* hexagonal GaSnTi4 (P-6m2), biaxial ε_∥ = -1.5%, (11-20) plane: DFT-r2SCAN (11-20) out-of-plane strain 1.043 %